Calculated properties

gallium arsenide (100) [F-43m]/lithium fluoride (100) [Fm-3m] by r2SCAN+rVV10 with HSE06 band edges => valence band offset of GaAs with respect to LiF 5.81 eV, conduction band offset of GaAs with respect to LiF -4.74 eV
AgHg2PaBr6 (space group P-3m1) by r2SCAN+rVV10 => electron DOS mass mde 26 m_0, electron effective density of states (Nc) at 300 K 3.3e+21 cm^-3, E_CB2 − E_CB1 0.25 eV, hole effective mass 1.6 m_0, DOS effective mass m*_DOS (holes) 4.0 m_0, effective DOS Nv (T = 300 K) 2e+20 cm^-3
Hf18Sn5OsO48 (hafnium tin osmium oxide) (space group C2) by DFT (r2SCAN) (remark: the magnetic order is undecided) => site magnetic moment (max.) 1.00 Bohr magnetons, volume magnetization μ0M 0.03 T, energy of the lowest non-ferromagnetic order relative to the ferromagnetic state 0.0 meV per magnetic atom
TiCoSi (space group P-62m), -1.5% biaxial strain in the (10-10) plane by DFT (r2SCAN) => V/N 12.5 Å³ per atom
Cu15O8 (copper oxide) (space group R-3m) by DFT (r2SCAN) => rigidity modulus 7 GPa, Young's modulus of elasticity 19 GPa
B2O9S2 (space group C2), +1.5% biaxial strain in the (001) plane, other dimensions held by HSE06+D3 => theoretical lowest direct band-gap energy E_dir 9.385 eV, reciprocal of the direction-averaged inverse hole effective mass 2.741 m_0, elastic strain energy 2.074 meV per atom, average in-plane normal stress (+ tensile, − compressive) 2.637 GPa
CaPt5 intermetallic (space group P6/mmm), on the lattice of CePt5 by hybrid DFT (HSE06) => D(E) averaged from about 0.2 eV below to about 0.2 eV above EF 0.435 states/eV per atom
LaHf5 intermetallic (space group P-62m) by DFT (r2SCAN) => ε1 at 633 nm -1.0, optical dielectric constant (imaginary part, 633 nm) 27
AsBa3N (space group P6_3/mmc) by r2SCAN + spin-orbit coupling (remark: The undoped crystal's own electrons and holes change the coefficient by 10 μV/K or more up to 10¹⁸ per cm³ at 900 K, and the second set's often at heavier doping and lower temperature too. Those values hang on the gap, and on giving electrons and holes the same relaxation time. r2SCAN usually makes a gap too narrow. HSE06 gives these bands a gap of 1.40 eV) => carrier concentration n = p in the undoped material at 600 K 1.2e+15 cm^-3, carrier concentration n = p in the undoped material at 900 K 9.2e+16 cm^-3
LuFeC2 (space group Amm2) by DFT (r2SCAN) => d(log moment)/d(log volume) 1.39, modulus of hydrostatic compression 155 GPa
YScZn2 intermetallic (space group Fm-3m) by DFT (r2SCAN) => ωp 4.20 eV, Fermi velocity vF (rms) 4.08 ×10⁵ m/s, ρλ 12.2 ×10⁻¹⁶ Ω m²
Y7Cu16NiO32 (yttrium copper nickel oxide) (space group P1) by r2SCAN+U => V/N 10.8 Å³ per atom
YPd2Si (space group Pnma) by DFT (r2SCAN) => superconducting Tc (mu* = 0.10) 0.18 K, superconducting Tc (mu* = 0.16) 0.00 K
CaSc4Ga5 intermetallic (space group P4/mmm), (110) surface plane, 4.8 Å film by r2SCAN+D3(BJ) => specific surface energy 1.28 J/m^2
Li2AgCu2 intermetallic (space group I4/mmm) by PET-MAD-S 1.6 (machine-learned potential) (remark: doubtful: the cell and its end members may not have kept one structure) => mixing enthalpy with respect to I4/mmm Ag3Cu2 and I4/mmm Li3Cu2 -72.84 meV per atom
BaPd3P (barium palladium phosphide) (space group P4/nmm) by DFT (r2SCAN) => rigidity modulus 31.8 GPa, Young's modulus of elasticity 86.2 GPa, Poisson's ratio ν 0.36, crystal density 8.22 g/cm3, modulus of hydrostatic compression 97.4 GPa, universal anisotropy index (5G_V/GR + KV/KR − 6) 0.87
Ca3Ga2As4 (calcium gallium arsenide) (space group C2/c) by r2SCAN shifted to the HSE06 gap => refractive index n (λ → ∞) 3.10, ε_inf 9.60, index of refraction n for 589 nm light 3.73, long-wavelength birefringence 0.211, optical anisotropy Δn (589 nm) 0.266, lowest photon energy with direct absorption coefficient α_dir ≥ 1 μm⁻¹ 1.95 eV
MgSe2 (magnesium selenide) (space group P6_3/mmc) by DFT (LDA) (remark: doubtful: the cell's symmetry or starting geometry may have kept it from a lower structure) => V/N 21.2 Å³ per atom
thallium bismuth sulfide (01-12) [R-3m] on thorium oxyselenide (001) [P4/nmm] by r2SCAN+rVV10 => separation work 0.75 J/m^2, shortest nearest-neighbour distance across the interface 2.91 Å, interfacial dipole -0.31 eV
Ca2HfTiAs4 (calcium hafnium titanium arsenide) (space group P2/m) by DFT (r2SCAN) => bulk resistivity times mean free path along the axis where the product is largest 73.2 ×10⁻¹⁶ Ω m²
MnP4 (space group Cc), at 600 K by DFT (r2SCAN) => 50% thermal conductivity accumulation frequency 125 cm⁻¹, 90% thermal conductivity accumulation frequency 233 cm⁻¹
barium zirconium trisulfide (space group C2/m) by hybrid DFT (HSE06) => V/N 26.1 Å³ per atom
Ba2Hf3O8 (barium hafnium oxide) (space group C2/m) by DFT (r2SCAN) => average volume of barium atoms by Bader partitioning 26.1 Å^3, average volume of hafnium atoms by Bader partitioning 10.3 Å^3, average volume of oxygen atoms by Bader partitioning 16.3 Å^3
HfZr3 intermetallic (space group Pmm2) by DFT (r2SCAN) => average volume of hafnium atoms by Bader partitioning 26.3 Å^3, average volume of zirconium atoms by Bader partitioning 22.2 Å^3